Computed values

## AsGe2Te6 [C2/c, no. 15]
r2SCAN+rVV10 results
unit cell volume (Z = 4): 1023 Å³

## CdTe4Zn3 [P-43m, no. 215]
Stillinger-Weber (force field) results
unit cell volume (8 atoms): 237.5 Å³